First-principles data

rhombohedral Ti8C5(01-12) covered by cubic RuAl(100) by r2SCAN+rVV10 -> W_sep 6.48 J/m2, minimum atom–atom distance between film and substrate 1.98 Å, work function of RuAl minus that of Ti8C5 0.89 eV
RbCrO3Cl(10-1) surface [P2_1/c, No. 14], Cl-terminated, with a half-occupied layer of O, Cr (out of CrO), Rb (out of RbO), O (out of RbO), O (out of CrO), Cl, a half-occupied layer of O and CrO beneath, from the bulk band edges by hybrid DFT (HSE06) -> surface ionization potential 8.90 eV
Nb-Zn-Al compound Nb2ZnAl3 [P6_3/mmc, No. 194] by DFT (r2SCAN) -> Nb-4d N(EF) per eV per Nb atom 0.64, Zn-3d N(EF) per eV per Zn atom 0.009, Al-3p N(EF) per eV per Al atom 0.097
Ca-Mg-Sn compound CaMg4Sn2 [P4_2/mnm, No. 136], (211) surface, Mg-terminated, with MgSn beneath by DFT (r2SCAN) -> perpendicular relaxation of the outermost magnesium atoms away from the slab's central plane 0.06 Å